{"formula": "WPtCuO6", "sg": "Pc", "case": "evaluated at temperature T = 600 K", "xc": "DFT-r2SCAN", "frequency ω at which the normalized cumulative κ_L of 100 nm grains reaches 50% [cm⁻¹]": 79, "frequency ω at which the normalized cumulative κ_L of 100 nm grains reaches 90% [cm⁻¹]": 201}
{"formula": "CrMnAsO6", "sg": "P4_2nm", "case": "evaluated at temperature T = 600 K", "xc": "r2SCAN+U", "frequency ω at which the normalized cumulative κ_L of 100 nm grains reaches 50% [cm⁻¹]": 151, "frequency ω at which the normalized cumulative κ_L of 100 nm grains reaches 90% [cm⁻¹]": 327}
{"formula": "Ho3NdS6", "sg": "P2_1/m", "case": "evaluated at temperature T = 600 K", "xc": "DFT-r2SCAN", "frequency ω at which the normalized cumulative κ_L of 100 nm grains reaches 50% [cm⁻¹]": 54, "frequency ω at which the normalized cumulative κ_L of 100 nm grains reaches 90% [cm⁻¹]": 111}
{"formula": "PdNd2BaO5", "sg": "P4/mbm", "case": "evaluated at temperature T = 600 K", "xc": "DFT-r2SCAN", "frequency ω at which the normalized cumulative κ_L of 100 nm grains reaches 50% [cm⁻¹]": 78, "frequency ω at which the normalized cumulative κ_L of 100 nm grains reaches 90% [cm⁻¹]": 377}
{"formula": "CrCoLa2O6", "sg": "R-3", "case": "evaluated at temperature T = 600 K", "xc": "r2SCAN+U", "frequency ω at which the normalized cumulative κ_L of 100 nm grains reaches 50% [cm⁻¹]": 102, "frequency ω at which the normalized cumulative κ_L of 100 nm grains reaches 90% [cm⁻¹]": 382}
{"formula": "WSe2", "sg": "P-6m2", "case": "evaluated at temperature T = 300 K", "xc": "r2SCAN+rVV10", "frequency ω at which the normalized cumulative κ_L of 100 nm grains reaches 50% [cm⁻¹]": 80, "frequency ω at which the normalized cumulative κ_L of 100 nm grains reaches 90% [cm⁻¹]": 120}
{"formula": "GaInS3", "sg": "Cmc2_1", "case": "evaluated at temperature T = 300 K", "xc": "r2SCAN+rVV10", "frequency ω at which the normalized cumulative κ_L of 100 nm grains reaches 50% [cm⁻¹]": 50, "frequency ω at which the normalized cumulative κ_L of 100 nm grains reaches 90% [cm⁻¹]": 122}
{"formula": "AgTbTe2", "sg": "P-42_1m", "case": "evaluated at temperature T = 300 K", "xc": "r2SCAN+rVV10", "frequency ω at which the normalized cumulative κ_L of 100 nm grains reaches 50% [cm⁻¹]": 32, "frequency ω at which the normalized cumulative κ_L of 100 nm grains reaches 90% [cm⁻¹]": 96}
{"formula": "Eu2CN2Cl2", "sg": "C2/m", "case": "evaluated at temperature T = 300 K", "xc": "DFT-r2SCAN", "frequency ω at which the normalized cumulative κ_L of 100 nm grains reaches 50% [cm⁻¹]": 54, "frequency ω at which the normalized cumulative κ_L of 100 nm grains reaches 90% [cm⁻¹]": 113}
{"formula": "Al2Ca3As4", "sg": "C2/c", "case": "evaluated at temperature T = 600 K", "xc": "DFT-r2SCAN", "frequency ω at which the normalized cumulative κ_L of 100 nm grains reaches 50% [cm⁻¹]": 53, "frequency ω at which the normalized cumulative κ_L of 100 nm grains reaches 90% [cm⁻¹]": 178}
{"formula": "Gd2SrO4", "sg": "Fd-3m", "case": "evaluated at temperature T = 300 K", "xc": "DFT-r2SCAN", "frequency ω at which the normalized cumulative κ_L of 100 nm grains reaches 50% [cm⁻¹]": 61, "frequency ω at which the normalized cumulative κ_L of 100 nm grains reaches 90% [cm⁻¹]": 158}
{"formula": "Ga2MgGeO6", "sg": "C2/c", "case": "evaluated at temperature T = 300 K", "xc": "DFT-r2SCAN", "frequency ω at which the normalized cumulative κ_L of 100 nm grains reaches 50% [cm⁻¹]": 63, "frequency ω at which the normalized cumulative κ_L of 100 nm grains reaches 90% [cm⁻¹]": 234}
{"formula": "Sc2C3N6", "sg": "R-3c", "case": "evaluated at temperature T = 300 K", "xc": "DFT-r2SCAN", "frequency ω at which the normalized cumulative κ_L of 100 nm grains reaches 50% [cm⁻¹]": 92}
{"formula": "PtMgSr2O6", "sg": "R-3", "case": "evaluated at temperature T = 300 K", "xc": "DFT-r2SCAN", "frequency ω at which the normalized cumulative κ_L of 100 nm grains reaches 50% [cm⁻¹]": 86, "frequency ω at which the normalized cumulative κ_L of 100 nm grains reaches 90% [cm⁻¹]": 370}
{"formula": "V2SiO4", "sg": "Pnma", "case": "evaluated at temperature T = 600 K", "xc": "r2SCAN+U", "frequency ω at which the normalized cumulative κ_L of 100 nm grains reaches 50% [cm⁻¹]": 106, "frequency ω at which the normalized cumulative κ_L of 100 nm grains reaches 90% [cm⁻¹]": 258}
{"formula": "33R-SiC", "case": "evaluated at temperature T = 600 K", "xc": "DFT-r2SCAN", "frequency ω at which the normalized cumulative κ_L of 100 nm grains reaches 50% [cm⁻¹]": 293, "frequency ω at which the normalized cumulative κ_L of 100 nm grains reaches 90% [cm⁻¹]": 473}